Crystal, Space group, Case, Theory, Remark, Result
MgMoO4, C2/c, "sheet, 2 layers", r2SCAN+D3(BJ)-ATM, -, cleavage energy 0.35 J m-2
InP5, Pmc21, -, r2SCAN with spin–orbit coupling, "The undoped crystal's own electrons and holes change the coefficient by 10 μV/K or more up to 10¹⁸ per cm³ at 600 K and up to 10¹⁹ at 900 K, and the second set's often at heavier doping and lower temperature too. Those values hang on the gap, and on giving electrons and holes the same relaxation time. r2SCAN usually makes a gap too narrow. HSE06 gives these bands a gap of 0.90 eV", intrinsic Seebeck coefficient along the c axis at room temperature -47 μV/K; intrinsic Seebeck coefficient along the c axis at 600 K 1 μV/K; intrinsic Seebeck coefficient along the c axis at 900 K 2 μV/K
AuLa2P2O, C2/m, -, r2SCAN with spin–orbit coupling, "The undoped crystal's own electrons and holes change the coefficient by 10 μV/K or more up to 10¹⁹ per cm³ at 300 K, up to 10²⁰ at 600 K and up to 10²⁰ at 900 K, and the second set's often at heavier doping and lower temperature too. Those values, of which some even have their sign reversed, hang on the gap, and on giving electrons and holes the same relaxation time. r2SCAN usually makes a gap too narrow. HSE06 gives these bands a gap of 0.18 eV", "Seebeck coefficient S (undoped, DOS scattering, 300 K) 12 μV/K; Seebeck coefficient S (undoped, DOS scattering, 600 K) 52 μV/K; Seebeck coefficient S (undoped, DOS scattering, 900 K) 69 μV/K"
ordered CuIn0.5Al0.5S2, I-4, substitutional Sn on the In site (SnIn), r2SCAN with HSE06 band edges, -, number of unpaired electrons (q = +1) 0.00; number of unpaired electrons (q = 0) 1; number of unpaired electrons (q = -1) 0.00
TcRuLi4O6, C2, -, r2SCAN, -, magnitude of the Tc quadrupole coupling constant 14.1 MHz; highest nuclear quadrupole resonance frequency of technetium 2.20 MHz
CsClF6, R-3, -, SevenNet-l3i5 (machine-learned potential), -, elastic stiffness constant C44 6.48 GPa; Poisson's ratio (Voigt–Reuss–Hill average) 0.315; polycrystalline longitudinal sound velocity 2.438 km/s; polycrystalline shear wave velocity 1.268 km/s; Debye temperature derived from elastic moduli 159.0 K
Pb2SeI2, R-3m, -, r2SCAN+rVV10, -, Pb 6s orbital occupancy per atom 2.0; occupied Pb 6s band center relative to the valence band maximum -7.22 eV; Pb 6p orbital occupancy per atom 1.6; Se 4p orbital occupancy per atom 4.6; occupied Se 4p band center relative to the valence band maximum -1.96 eV; I 5p orbital occupancy per atom 5.2
SeO2, P42/mbc, at 300 K, r2SCAN+rVV10, -, phonon thermal conductivity along the a axis 1.5 W/m-K; b-axis lattice thermal conductivity 1.5 W/m-K; LTC along the c-axis 4.3 W/m-K
KHTeOF4, P21, -, r2SCAN, -, calculated electronic band gap Eg in the nonpolar reference state 5.52 eV
Au2Pt2Sr5, Cmce, -, r2SCAN, -, average Bader volume of Sr 20.6 Å³; average Bader volume of Pt 37.9 Å³; average Bader volume of Au 43.7 Å³
NbW2Mo5, I4/mmm, "neutral Mo vacancy (next to 8 Mo), 32-atom cell, from the pure elements", PET-OMAD-S (machine-learned potential), -, formation energy 3.57 eV
Zr2RuIn, P2/m, -, r2SCAN, -, C_abs/V of a small sphere in water (400–700 nm) 11 μm²/μm³; C_abs/V of a small sphere in water (700–1350 nm) 3.5 μm²/μm³
Pd4NiAlP, P4/mmm, "neutral Ni interstitial, 28-atom cell", HSE06, -, density of states within about 0.4 eV of the Fermi energy 0.213 states/eV per atom
AlIrBa, Pnma, -, r2SCAN, -, interband part of Im ε(ω) at a photon energy of 3 eV 10; interband part of Im ε(ω) at a photon energy of 5 eV 4.4
CdO, Pm-3m, -, r2SCAN, "has imaginary modes; may be too low, without LO-TO splitting", maximum phonon frequency 457 cm⁻¹
AlCuTe2, Pm, -, r2SCAN+rVV10, -, Vzz at the Cu nucleus -2.27 ×10²¹ V/m²; Cu-site field-gradient asymmetry parameter 0.10; magnitude of the Cu quadrupole coupling constant 12.1 MHz; highest nuclear quadrupole resonance frequency of copper 6.04 MHz; Vzz at the Al nucleus -0.27 ×10²¹ V/m²; Al-site field-gradient asymmetry parameter 0.42
Al2ScCa, P4/mmm, -, r2SCAN, -, C11 64.6 GPa; C12 48.2 GPa; C13 48.1 GPa; C33 75.6 GPa; C44 66.5 GPa; C66 75.3 GPa
GaAl5N3As3, P3m1, -, PBEsol, -, min. optical phonon freq. at Γ (imag. as negative) 43.93 cm⁻¹
SnCdNaTlS4, I-4, -, PET-OMAD-S (machine-learned potential), -, elastic stiffness constant C11 63.67 GPa; elastic stiffness constant C12 33.10 GPa; elastic stiffness constant C13 21.29 GPa; elastic stiffness constant C33 21.56 GPa; elastic stiffness constant C44 9.72 GPa
AgCuPd, I4mm, -, r2SCAN, -, bulk modulus B0 144 GPa
Pt3CoSb8, R-3, -, r2SCAN, -, Co–Sb nearest-neighbor distance 2.57 Å; Pt–Sb nearest-neighbor distance 2.67 Å
TiMnLa2S6, P21/c, -, HSE06, -, high-frequency dielectric constant 8.46; optical index n 2.91; optical anisotropy Δn 0.107; reflectance in the transparent region below the gap 0.238; electronic polarisability 36.7 Å³ per formula unit
Cu2Lu2O5, Pna21, "(110) facet, CuO termination above half a plane of Lu, O and Lu, from the bulk band edges", r2SCAN, -, surface electron affinity (EA) 3.31 eV
chalcopyrite CuBSe2, -, "Se 3d core-level photoemission, reference: 2H-NbSe2, in space group 194", r2SCAN, -, binding energy relative to the valence band maximum 55.07 eV; core-level ΔEb 1.97 eV; initial-state shift 1.28 eV; screening contribution to ΔEB 0.69 eV